First-principles data

According to r²SCAN, monoclinic Be2Ge2As3P (C2) has an E_above_hull of 3 meV/atom, a crystal binding energy relative to isolated atoms of 3.68 eV/atom and a calculated density of 4.54 g/cc. According to r2SCAN+rVV10, monoclinic C16H17N5O2 (Cc) has an E_above_hull of 209 meV/atom, a crystal binding energy relative to isolated atoms of 4.94 eV/atom and a calculated density of 1.45 g/cc. According to r2SCAN+rVV10, rhombohedral K3Sc3ZrTe8 (R-3m) has an E_above_hull of 8 meV/atom, a crystal binding energy relative to isolated atoms of 4.15 eV/atom, a calculated density of 4.51 g/cc and a ΔHf (incl. SOC) of -1.383 eV/atom. According to r2SCAN+rVV10, rhombohedral Na3Tl3SnI8 (R-3m) has an E_above_hull of 26 meV/atom, a crystal binding energy relative to isolated atoms of 2.67 eV/atom, a calculated density of 5.12 g/cc and a ΔHf (incl. SOC) of -0.919 eV/atom. At the r2SCAN+rVV10 level, monoclinic Cs6HCl2F3 (C2/m) shows an E_above_hull of 39 meV/atom, a crystal binding energy relative to isolated atoms of 3.27 eV/atom and a calculated density of 4.03 g/cc. At the r2SCAN+U level, orthorhombic LiAgUBr6 (Pnn2) shows an E_above_hull of 12 meV/atom and a calculated density of 5.12 g/cc. At the r²SCAN level, rhombohedral RaSn(BO3)2 (R-3) shows an E_above_hull of 0.0 meV/atom, a crystal binding energy relative to isolated atoms of 5.99 eV/atom, a calculated density of 5.74 g/cc and a ΔHf (incl. SOC) of -2.574 eV/atom. According to r2SCAN+U+rVV10, trigonal ScInVCl6 (P-31c) has an E_above_hull of 21 meV/atom and a calculated density of 2.84 g/cc. According to r2SCAN+U, cubic K2CdNiF6 (Fm-3m) has an E_above_hull of 13 meV/atom and a calculated density of 4.10 g/cc. According to r2SCAN+U, orthorhombic SrFeF5 (Immm) has an E_above_hull of 45 meV/atom and a calculated density of 3.45 g/cc. According to r²SCAN, monoclinic Y8PtAu2 (C2/m) has an E_above_hull of 60 meV/atom, a crystal binding energy relative to isolated atoms of 4.74 eV/atom, a calculated density of 7.23 g/cc and a ΔHf (incl. SOC) of -0.618 eV/atom. At the r2SCAN+rVV10 level, tetragonal potassium iodoplatinate (P4/mnc) shows an E_above_hull of 0.0 meV/atom, a crystal binding energy relative to isolated atoms of 2.73 eV/atom, a calculated density of 5.16 g/cc and a ΔHf (incl. SOC) of -0.859 eV/atom. As measured, K2PtI6 (Fm-3m) has a density of 4.963 g/cm³ (298 K).